Crystal & Space group & Method & Computed band gap [eV] \\
\hline
barium hexafluoroantimonate & No. 2 & DFT-HSE06 & 7.38 \\